First-principles data

At the HSE06 level, Eu on Zn's site in Zn2SiO4-III (Pnma) shows a (0/+1) CTL above the VBM of 3.21 eV and a (0/+1) CTL below the CBM of 1.49 eV. According to r2SCAN with HSE06 band edges, carbon replacing arsenic (C_{As}) in Ca3Cu2Zn2As4 (P-3m1) (Wyckoff 2d, x = 1/3, y = 2/3, z = 0.39) has a (-1/0) CTL above the VBM of 0.01 eV and a (-1/0) CTL below the CBM of 0.66 eV. According to HSE06, a hydrogen interstitial (H_{i}) in BaAu2O4 (I41/a) has a (-1/+1) CTL above the VBM of 2.10 eV and a (-1/+1) CTL below the CBM of 1.00 eV. At the r2SCAN with HSE06 band edges level, Y vacancy in YSc2N3 (P-3m1) shows a (-3/+3) CTL above the VBM of 0.20 eV and a (-3/+3) CTL below the CBM of 0.72 eV. At the HSE06 level, S on O's site in Cs3IO5 (Cmcm) (site 8g at 0.19 0.75 0.25) shows a (0/+1) CTL above the VBM of 1.69 eV and a (0/+1) CTL below the CBM of 2.29 eV. At the r2SCAN with HSE06 band edges level, aluminum replacing germanium (Al_{Ge}) in orthopyroxene MgGeO3 (8c site (0.19, 0.03, 0.84)) shows a (-1/0) CTL above the VBM of 1.52 eV and a (-1/0) CTL below the CBM of 3.48 eV. At the HSE06 level, a selenium vacancy defect (Vac_{Se}) in MgCd2ZnSe4 (I-4) (remark: further charges may be stable) shows a (0/+2) CTL above the VBM of 1.26 eV and a (0/+2) CTL below the CBM of 0.96 eV. According to r2SCAN+rVV10 with HSE06 band edges, a phosphorus vacancy defect (Vac_{P}) in AgBiP2Se6 (R-3) (6c site (0, 0, 0.22)) (remark: further charges may be stable) has a (-1/+1) CTL above the VBM of 0.93 eV, a (-1/+1) CTL below the CBM of 1.12 eV, a (-3/-1) CTL above the VBM of 1.36 eV and a (-3/-1) CTL below the CBM of 0.68 eV. According to r2SCAN+rVV10 with HSE06 band edges, a mercury vacancy defect (Vac_{Hg}) in HgTe (P3221) has a (-2/0) CTL above the VBM of 0.28 eV and a (-2/0) CTL below the CBM of 0.68 eV. At the r2SCAN with HSE06 band edges level, chlorine replacing oxygen (Cl_{O}) in SnTaO3 (C2) (4c site (0.15, 0.63, 0.34)) (remark: Its formation energy is below zero at every Fermi level, so either the crystal takes up this defect in bulk, or a competing phase that would limit it isn't listed) shows a (0/+1) CTL above the VBM of 0.06 eV and a (0/+1) CTL below the CBM of 0.00 eV. According to HSE06, the barium self-interstitial (Ba_{i}) in Ba2TiS4 (P21/m) (remark: further charges may be stable) has a (+1/+2) CTL above the VBM of 2.54 eV and a (+1/+2) CTL below the CBM of 0.76 eV. At the r2SCAN with HSE06 band edges level, the fluorine self-interstitial (F_{i}) in Mg2(BO3)F (Pnma) (remark: further charges may be stable) shows a (-1/0) CTL above the VBM of 2.53 eV and a (-1/0) CTL below the CBM of 4.01 eV. At the HSE06 level, lanthanum replacing strontium (La_{Sr}) in SrTiO3 (R-3c) (remark: By its imaginary polar vibration the perfect crystal would distort at 0 K, and these numbers are for the undistorted form) shows a (0/+1) CTL above the VBM of 3.40 eV and a (0/+1) CTL below the CBM of 0.00 eV. At the HSE06 level, interstitial H in Sr4Cu2O7 (P21/c) shows a (0/+1) CTL above the VBM of 1.14 eV and a (0/+1) CTL below the CBM of 1.03 eV. According to r²SCAN, N on O's site next to Y on Zr's site in ZrSiO4 (I41/amd) (remark: N_O–Y_Zr(+4) may not be converged; the host may rearrange around N_O–Y_Zr(+1); the host may rearrange around N_O–Y_Zr(+4)) has a (+1/+4) CTL above the VBM of 0.45 eV. At the HSE06 level, oxygen replacing fluorine (O_{F}) in cubic KY3F10 (32f site at (0.39, 0.39, 0.39)) shows a (+2/+3) CTL above the VBM of 0.44 eV, a (+2/+3) CTL below the CBM of 8.73 eV, a (+1/+2) CTL above the VBM of 1.53 eV, a (+1/+2) CTL below the CBM of 7.64 eV, a (0/+1) CTL above the VBM of 1.58 eV and a (0/+1) CTL below the CBM of 7.58 eV. According to r2SCAN+rVV10 with HSE06 band edges, aluminum replacing germanium (Al_{Ge}) in Ag2GeTe2S (Cmc21) has a (-1/0) CTL above the VBM of 0.05 eV and a (-1/0) CTL below the CBM of 0.63 eV. At the r²SCAN level, C on O's site next to Nb on Zr's site in monoclinic ZrO2 (P21/c) (remark: the host may rearrange around C_O–Nb_Zr(+5); C_O–Nb_Zr(+5) may not be converged) shows a (+3/+5) CTL above the VBM of 1.65 eV. At the r²SCAN level, molybdenum replacing aluminum (Mo_{Al}) in glassy Al0.25Hf0.125O0.625 (average over sites) (remark: the same calculation in HSE06 failed its lab check; a learned potential made the glass) shows a (+2/+3) CTL above the VBM of 0.97 eV, a (+1/+2) CTL above the VBM of 1.79 eV, a (0/+1) CTL above the VBM of 2.64 eV and a (-1/0) CTL above the VBM of 3.44 eV. According to r2SCAN with HSE06 band edges, chlorine replacing oxygen (Cl_{O}) in Ra2In2O5 (Ima2) (8c site (0.14, 0.05, 0.48)) has a (0/+1) CTL above the VBM of 1.87 eV and a (0/+1) CTL below the CBM of 0.01 eV. At the r2SCAN+rVV10 with HSE06 band edges level, a dysprosium-on-tin substitution in Ba5SnTe6 (C2/m) (remark: 4f levels left out) shows a (0/+1) CTL above the VBM of 2.29 eV and a (0/+1) CTL below the CBM of 0.01 eV. According to r2SCAN with HSE06 band edges, manganese replacing calcium (Mn_{Ca}) in ordered CaSe0.2S0.8 (C2/m) (4i position, fractional coordinates 0.4, 0, 0.6) has a (+1/+2) CTL above the VBM of 0.10 eV, a (+1/+2) CTL below the CBM of 3.13 eV, a (0/+1) CTL above the VBM of 0.59 eV and a (0/+1) CTL below the CBM of 2.64 eV. According to r²SCAN, the nitrogen-gallium pair (N_{O}–Ga_{Si}) in α-quartz SiO2 (P3221) (remark: the host may rearrange around Ga_Si–N_O(+3); Ga_Si–N_O(+3) may not be converged) has a (+1/+3) CTL above the VBM of 0.08 eV. According to r²SCAN, scandium replacing lanthanum (Sc_{La}) in glassy La0.4O0.6 (average over sites) (remark: the same calculation in HSE06 failed its lab check; a learned potential made the glass) has a (0/+1) CTL above the VBM of 0.05 eV and a (-1/0) CTL above the VBM of 3.29 eV. At the DD-RSH-CAM level, an oxygen vacancy defect (Vac_{O}) in Bi2ScGaO6 (P21/c) (4e site (0.15, 0.19, 0.45)) (remark: further charges may be stable) shows a (-2/+2) CTL above the VBM of 2.94 eV and a (-2/+2) CTL below the CBM of 1.41 eV. At the r2SCAN with HSE06 band edges level, arsenic replacing oxygen (As_{O}) in polar orthorhombic HfO2 (Pca21) (Wyckoff position 4a (0.13, 0.43, 0.36)) (remark: further charges may be stable) shows a (+1/+3) CTL above the VBM of 2.42 eV, a (+1/+3) CTL below the CBM of 3.66 eV, a (0/+1) CTL above the VBM of 3.18 eV, a (0/+1) CTL below the CBM of 2.90 eV, a (-1/0) CTL above the VBM of 3.41 eV and a (-1/0) CTL below the CBM of 2.67 eV. At the r2SCAN with HSE06 band edges level, Ag vacancy in AgCuHgGeS4 (I-4) shows a (-1/0) CTL above the VBM of 0.04 eV and a (-1/0) CTL below the CBM of 0.99 eV. At the HSE06 level, a selenium-on-germanium antisite (Se_{Ge}) in ordered GeSe0.75S0.25 (P-1) (2i position, fractional coordinates 0.24, 0.62, 0.62) shows a (-2/0) CTL above the VBM of 0.73 eV and a (-2/0) CTL below the CBM of 0.74 eV. At the HSE06 level, Cl on O's site in Si5O(PO4)6 (R-3) (site 18f at 0.06 0.21 0.96) (remark: further charges may be stable) shows a (-1/+1) CTL above the VBM of 4.42 eV and a (-1/+1) CTL below the CBM of 3.43 eV. According to HSE06, the aluminum self-interstitial (Al_{i}) in Ba3AlF9 (Pnma) has a (-2/-1) CTL above the VBM of 7.27 eV, a (-2/-1) CTL below the CBM of 1.68 eV, a (-3/-2) CTL above the VBM of 7.38 eV and a (-3/-2) CTL below the CBM of 1.57 eV. According to HSE06, lithium replacing magnesium (Li_{Mg}) in LaMg3Bi3 (R-3) has a (-1/0) CTL above the VBM of 0.01 eV and a (-1/0) CTL below the CBM of 1.03 eV. According to PBE0, the vacancy-nitrogen pair (Vac_{Ga}–N_{O}) in InGaZnO4 (P2/m) (compositionally ordered alloy) (remark: the host may rearrange around N_O–v_Ga(+4); N_O–v_Ga(+4) may not be converged; the host may rearrange around N_O–v_Ga(+2)) has a (+2/+4) CTL above the VBM of 1.48 eV.